Simulation summary

Within HSE, Na2CuAs (Cmcm) is found to have an electronic permittivity of 8.06, a refractive index of 2.84, a birefringence of 0.680, a reflectance below the gap of 0.229 and an electronic polarisability of 13.9 Å³ per formula unit.